LiAl3O(BO4)(BO3) (space group P21/m, #11) by r²SCAN => magnetic moment 0.00 μB/atom
Pd3P2S8 (space group P-3m1, #164) by optB86b-vdW => magnetic moment 0.00 μB/atom
Lu2HfSe4 (space group Cmmm, #65) by r²SCAN+rVV10 => magnetic moment 0.00 μB/atom
BiPdTe3 (space group R3m) by PBE => magnetic moment 0.00 μB/atom
LiTlO2 (space group I41/amd, #141) by r²SCAN+rVV10 => magnetic moment 0.00 μB/atom
beta-Lu2Si2O7 by HSE06 => magnetic moment 0.00 μB/atom
IrSiP (space group Pmn21) by vdW-DF3-opt2 => magnetic moment 0.00 μB/atom
NH4BH4 (space group F-43m) by PBE => magnetic moment 0.00 μB/atom
Nb4FeGe (space group P4/mcc, #124) by r²SCAN => magnetic moment 0.00 μB/atom
NbReO4Cl4 (space group Cm) by HSE06+D3 => magnetic moment 0.00 μB/atom
SrAl2Se4 (space group I-4, #82) by PBE => magnetic moment 0.00 μB/atom
KHBr2 (space group P4/mbm, #127) by r²SCAN+rVV10 => magnetic moment 0.00 μB/atom
RbBaGdH6 (space group P-6, #174) by r²SCAN => magnetic moment 0.00 μB/atom
Mg2Pt2Sn (space group P-3m1) by r²SCAN => magnetic moment 0.00 μB/atom
BaTiSe3 (space group Cmc21) by r²SCAN+rVV10 => magnetic moment 0.00 μB/atom
IrTeCl (space group P63/mmc, #194) by r²SCAN+rVV10 => magnetic moment 0.00 μB/atom
Sr2Os3B5 (space group C2) by PBE => magnetic moment 0.00 μB/atom
Ag2SeS4 (space group Fmm2, #42) by PBE => magnetic moment 0.00 μB/atom
Ag3CuF6 (space group I4/m) by r²SCAN => magnetic moment 0.00 μB/atom
Ba3BiBO3 (space group P63/mmc, #194) by PBE => magnetic moment 0.00 μB/atom
RaPoO3 (space group R3c, #161) by HSE06 => magnetic moment 0.00 μB/atom
Ni3VTe4 (space group P-43m, #215) by r²SCAN => magnetic moment 0.30 μB/atom
YFe2H6 (space group F-43m, #216) by r²SCAN => magnetic moment 0.00 μB/atom
Ba2DyBiO6 (space group Fm-3m) by PBE (remark: 4f moments left out) => magnetic moment 0.00 μB/atom